Calculated properties

At the the RPA on the volume (on r²SCAN's orbitals) level, MgAl₁₀O₁₆ [No. 160] shows a volume by the RPA of 9.40 Å³ per atom.